formula, space group, system, method, remark, result, experiment
hafnium trisulphide, P21/m, "[100], [010] shear strain component = +3.6%", r²SCAN+D3(BJ), -, lowest optical phonon at the zone centre (negative if imaginary) 72.44 cm⁻¹, -
Mo3FeNiN, P213, -, r2SCAN meta-GGA, -, shear modulus 117 GPa; Young's modulus 307 GPa; Poisson ratio 0.31; density 9.33 g/cm³; hydrostatic bulk modulus 270 GPa; universal anisotropy index 0.28, -
Sr4N2Se, Cmcm, -, r2SCAN meta-GGA, -, isochoric specific heat at 298 K 0.356 J/(g K), -
MgMn2Se3, Immm, -, r2SCAN meta-GGA, -, field gradient Vzz (Mg) -0.011 ×10²¹ V/m²; field gradient's asymmetry (Mg) 0.12; quadrupole coupling size (Mg) 0.055 MHz; highest NQR line (Mg) 0.016 MHz; field gradient Vzz (Mn) -0.024 ×10²¹ V/m²; field gradient's asymmetry (Mn) 0.03, -
Cu2ZnMn(AsO4)2, C2/m, -, HSE06 hybrid DFT, -, calculated least direct gap 1.76 eV; density 5.43 g/cm³; energy above competing phases 61 meV/atom, -
CaYPd4, F-43m, -, r2SCAN meta-GGA, -, absorption of a small sphere in water (400 to 700 nm) 18 μm²/μm³; absorption of a small sphere in water (700 to 1350 nm) 5.1 μm²/μm³, -
burnt lime, -, -, "PET-OMat, harmonic, on a structure that the potential relaxed and DFT didn't", -, TO phonon at Γ 256 cm⁻¹, zone-centre TO phonon = 295 cm⁻¹
CdCl2(0001)/CuGaSe2(101) interface, -, -, r²SCAN+rVV10 with HSE06 band edges, -, valence offset (film less substrate) -3.26 eV; conduction offset (film less substrate) 0.240 eV, -
Zr2Fe7, C2/m, -, r2SCAN meta-GGA, -, density 7.55 g/cm³, -
SnPO3F, P21/c, -, r²SCAN+rVV10, without LO-TO splitting, highest zone-center phonon 1187 cm⁻¹, -
AgIr(SO4)2, C2/m, -, r2SCAN meta-GGA, -, gap slope with pressure 22.6 meV/GPa; calculated gap slope with log volume -1.02 eV; calculated least direct gap slope with log volume -1.14 eV; hydrostatic bulk modulus 45.2 GPa, -
KTaO3/PbTiO3 on KTaO3(001), -, -, a dielectric-dependent hybrid + SOC, this method failed a lab check: barrier for electrons, electron barrier from the first layer into the second -0.220 eV, -
C5H2N4, Pca21, -, r²SCAN+rVV10, -, formation energy 0.28 eV per atom, -
La4Zn3Ge, P4/mmm, -, r2SCAN meta-GGA, -, interband ε2 (3 eV) 11; interband ε2 (5 eV) 6.4, -
Zr2Ni2GaBi, I-42d, temp. 300 K, r2SCAN meta-GGA, -, lattice thermal conductivity 8.3 W/(m K); isotopically pure lattice thermal conductivity 8.4 W/(m K); lattice thermal conductivity in 100 nm grains 5.0 W/(m K); lattice thermal diffusivity 3.9 mm²/s; isochoric heat capacity 2.10 MJ/(m³ K); heat capacity weighted anharmonic linewidth percent of frequency 0.59, -
ordered Ta0.5Nb0.5S2, Cm, -, r²SCAN+D3(BJ), -, formation energy -1.27 eV per atom, -